First-principles data

r2SCAN predicts that Sr3Zn2P4 in C2/m has a volume of the unit cell (Z = 2) of 412.4 Å³.

GAM predicts that HfZr4TiSn2 in C2/m has a volume of the unit cell (16 atoms) of 346.4 Å³.

HSE06 gives ZnCuMg4 in I422, no. 97 a volume of the unit cell (Z = 2) of 228.8 Å³.

r²SCAN+rVV10 gives CoS6F2 in P-1 a volume of the unit cell of 161.1 Å³ and a number of formula units Z of 1.

SevenNet-0 (machine-learned potential) predicts that Sc2SiSe in Cmcm, no. 63 has a volume of the unit cell of 314.1 Å³, a number of atoms in the cell of 16 and a volume per atom of 19.63 Å³.

PBE+SOC predicts that B2 RuTi in Pm-3m, no. 221 has a volume of the unit cell (Z = 1) of 29.21 Å³.

r²SCAN+D3(BJ) predicts that C5H9NSe3S in P1 has a volume of the unit cell of 245.8 Å³ and a number of formula units Z of 1.

r2SCAN predicts that FeTl2IF4 in P4/mmm, no. 123 has a volume of the unit cell of 164.2 Å³ and a number of formula units Z of 1.